Computed values

* PdAu2AgIn2 (R3m, no. 160): DFT-PBEsol unit cell volume (hexagonal axes, Z = 3) 373.6 Å³, volume per atom 20.75 Å³